Crystal  Symmetry  Functional  Remark  Result
GeIrSe  P21  DFT-r2SCAN  -  root-mean-square displacement of Ge along one axis at 298 K 0.064 Å; root-mean-square displacement of Ir along one axis at 298 K 0.053 Å; root-mean-square displacement of Se along one axis at 298 K 0.060 Å
Ca₂LaNbO₆  Pc, monoclinic  DFT-r2SCAN  -  root-mean-square displacement of Ca along one axis at 298 K 0.087 Å; root-mean-square displacement of La along one axis at 298 K 0.083 Å; root-mean-square displacement of Nb along one axis at 298 K 0.064 Å; root-mean-square displacement of O along one axis at 298 K 0.096 Å
ZnGaSnSb3  Imm2  r2SCAN+rVV10  -  root-mean-square displacement of Zn along one axis at 298 K 0.125 Å; root-mean-square displacement of Ga along one axis at 298 K 0.115 Å; root-mean-square displacement of Sn along one axis at 298 K 0.111 Å; root-mean-square displacement of Sb along one axis at 298 K 0.108 Å
CaFeTeO6  P-31c  r2SCAN+U  Force constants that were fitted to randomly displaced supercells do give a clearly imaginary mode, which these waves may have missed  root-mean-square displacement of Ca along one axis at 298 K 0.088 Å; root-mean-square displacement of Fe along one axis at 298 K 0.072 Å; root-mean-square displacement of Te along one axis at 298 K 0.068 Å; root-mean-square displacement of O along one axis at 298 K 0.088 Å
CuMg2O3  C2/m  DFT-r2SCAN  -  root-mean-square displacement of Cu along one axis at 298 K 0.067 Å; root-mean-square displacement of Mg along one axis at 298 K 0.069 Å; root-mean-square displacement of O along one axis at 298 K 0.071 Å
ZnSbF7  Imma  DFT-r2SCAN  -  root-mean-square displacement of Zn along one axis at 298 K 0.123 Å; root-mean-square displacement of Sb along one axis at 298 K 0.134 Å; root-mean-square displacement of F along one axis at 298 K 0.179 Å
monoclinic zinc diarsenide  -  DFT-r2SCAN  -  root-mean-square displacement of Zn along one axis at 298 K 0.104 Å; root-mean-square displacement of As along one axis at 298 K 0.091 Å
Bi₃FeO₇  P2₁, monoclinic  r2SCAN+U  -  root-mean-square displacement of Bi along one axis at 298 K 0.082 Å; root-mean-square displacement of Fe along one axis at 298 K 0.080 Å; root-mean-square displacement of O along one axis at 298 K 0.100 Å
TiCr2  Fd-3m  DFT-r2SCAN  -  root-mean-square displacement of Ti along one axis at 298 K 0.064 Å; root-mean-square displacement of Cr along one axis at 298 K 0.061 Å
ordered Ba₀.₅Ca₀.₅As  P6̄m2, hexagonal  r2SCAN+rVV10  -  root-mean-square displacement of Ba along one axis at 298 K 0.099 Å; root-mean-square displacement of Ca along one axis at 298 K 0.099 Å; root-mean-square displacement of As along one axis at 298 K 0.102 Å
LaMg₃Sb₃  R3̄, rhombohedral  r2SCAN+rVV10  -  root-mean-square displacement of La along one axis at 298 K 0.097 Å; root-mean-square displacement of Mg along one axis at 298 K 0.115 Å; root-mean-square displacement of Sb along one axis at 298 K 0.101 Å
calcium orthogermanate  Fddd, orthorhombic  DFT-r2SCAN  -  root-mean-square displacement of Ca along one axis at 298 K 0.083 Å; root-mean-square displacement of Ge along one axis at 298 K 0.070 Å; root-mean-square displacement of O along one axis at 298 K 0.092 Å
BaSrMgSb2  Cmc21  r2SCAN+rVV10  -  root-mean-square displacement of Ba along one axis at 298 K 0.130 Å; root-mean-square displacement of Sr along one axis at 298 K 0.111 Å; root-mean-square displacement of Mg along one axis at 298 K 0.116 Å; root-mean-square displacement of Sb along one axis at 298 K 0.108 Å
tetragonal barium peroxide  -  DFT-r2SCAN  -  root-mean-square displacement of Ba along one axis at 298 K 0.087 Å; root-mean-square displacement of O along one axis at 298 K 0.111 Å
NiGeSe3  C2/m  r2SCAN+rVV10  -  root-mean-square displacement of Ni along one axis at 298 K 0.113 Å; root-mean-square displacement of Ge along one axis at 298 K 0.116 Å; root-mean-square displacement of Se along one axis at 298 K 0.121 Å
RbPrTe₄  P4/nbm, tetragonal  r2SCAN+rVV10  -  root-mean-square displacement of Rb along one axis at 298 K 0.157 Å; root-mean-square displacement of Pr along one axis at 298 K 0.113 Å; root-mean-square displacement of Te along one axis at 298 K 0.124 Å
CuGaCr4S8  F-43m  DFT-r2SCAN  -  root-mean-square displacement of Cu along one axis at 298 K 0.096 Å; root-mean-square displacement of Ga along one axis at 298 K 0.078 Å; root-mean-square displacement of Cr along one axis at 298 K 0.073 Å; root-mean-square displacement of S along one axis at 298 K 0.076 Å
Cs₃(B₁₂H₁₂)Cl  R3̄m, rhombohedral  DFT-r2SCAN  -  root-mean-square displacement of Cs along one axis at 298 K 0.167 Å; root-mean-square displacement of B along one axis at 298 K 0.133 Å; root-mean-square displacement of H along one axis at 298 K 0.191 Å; root-mean-square displacement of Cl along one axis at 298 K 0.177 Å
Ca₄FeO₅  C2/m, monoclinic  r2SCAN+U  -  root-mean-square displacement of Ca along one axis at 298 K 0.070 Å; root-mean-square displacement of Fe along one axis at 298 K 0.085 Å; root-mean-square displacement of O along one axis at 298 K 0.081 Å
Ca₂HoTaO₆  P2₁/c, monoclinic  DFT-r2SCAN  -  root-mean-square displacement of Ca along one axis at 298 K 0.088 Å; root-mean-square displacement of Ho along one axis at 298 K 0.064 Å; root-mean-square displacement of Ta along one axis at 298 K 0.056 Å; root-mean-square displacement of O along one axis at 298 K 0.087 Å
MgZn₂F₆  P4₂/mnm, tetragonal  DFT-r2SCAN  -  root-mean-square displacement of Mg along one axis at 298 K 0.082 Å; root-mean-square displacement of Zn along one axis at 298 K 0.083 Å; root-mean-square displacement of F along one axis at 298 K 0.101 Å
Sc₃GeS₂  Immm, orthorhombic  DFT-r2SCAN  -  root-mean-square displacement of Sc along one axis at 298 K 0.080 Å; root-mean-square displacement of Ge along one axis at 298 K 0.070 Å; root-mean-square displacement of S along one axis at 298 K 0.074 Å
Na₅Sn₂  R3̄m, rhombohedral  DFT-r2SCAN  -  root-mean-square displacement of Na along one axis at 298 K 0.211 Å; root-mean-square displacement of Sn along one axis at 298 K 0.150 Å
BaSrVS₄  P2₁/m, monoclinic  r2SCAN+rVV10  -  root-mean-square displacement of Ba along one axis at 298 K 0.118 Å; root-mean-square displacement of Sr along one axis at 298 K 0.130 Å; root-mean-square displacement of V along one axis at 298 K 0.105 Å; root-mean-square displacement of S along one axis at 298 K 0.130 Å
CuFe₂InSe₄  I4̄2m, tetragonal  DFT-r2SCAN  -  root-mean-square displacement of Cu along one axis at 298 K 0.133 Å; root-mean-square displacement of Fe along one axis at 298 K 0.118 Å; root-mean-square displacement of In along one axis at 298 K 0.115 Å; root-mean-square displacement of Se along one axis at 298 K 0.108 Å
K6IBr5  C2/m  r2SCAN+rVV10  -  root-mean-square displacement of K along one axis at 298 K 0.168 Å; root-mean-square displacement of I along one axis at 298 K 0.163 Å; root-mean-square displacement of Br along one axis at 298 K 0.166 Å
ZnAlCrO₄  Imma, orthorhombic  r2SCAN+U  -  root-mean-square displacement of Zn along one axis at 298 K 0.067 Å; root-mean-square displacement of Al along one axis at 298 K 0.059 Å; root-mean-square displacement of Cr along one axis at 298 K 0.054 Å; root-mean-square displacement of O along one axis at 298 K 0.063 Å
melilite-type Eu₂MgSi₂O₇  -  DFT-r2SCAN  -  root-mean-square displacement of Eu along one axis at 298 K 0.087 Å; root-mean-square displacement of Mg along one axis at 298 K 0.079 Å; root-mean-square displacement of Si along one axis at 298 K 0.071 Å; root-mean-square displacement of O along one axis at 298 K 0.095 Å
clinobarylite (BaBe₂Si₂O₇)  -  DFT-r2SCAN  -  root-mean-square displacement of Ba along one axis at 298 K 0.092 Å; root-mean-square displacement of Be along one axis at 298 K 0.074 Å; root-mean-square displacement of Si along one axis at 298 K 0.061 Å; root-mean-square displacement of O along one axis at 298 K 0.079 Å
AgAlGeO₄  I4̄, tetragonal  DFT-r2SCAN  -  root-mean-square displacement of Ag along one axis at 298 K 0.134 Å; root-mean-square displacement of Al along one axis at 298 K 0.085 Å; root-mean-square displacement of Ge along one axis at 298 K 0.086 Å; root-mean-square displacement of O along one axis at 298 K 0.106 Å
silicon ditelluride  P2₁/c, monoclinic  r2SCAN+rVV10  -  root-mean-square displacement of Si along one axis at 298 K 0.136 Å; root-mean-square displacement of Te along one axis at 298 K 0.149 Å
NdCrOSe2  C2/m  DFT-r2SCAN  -  root-mean-square displacement of Nd along one axis at 298 K 0.074 Å; root-mean-square displacement of Cr along one axis at 298 K 0.071 Å; root-mean-square displacement of O along one axis at 298 K 0.077 Å; root-mean-square displacement of Se along one axis at 298 K 0.076 Å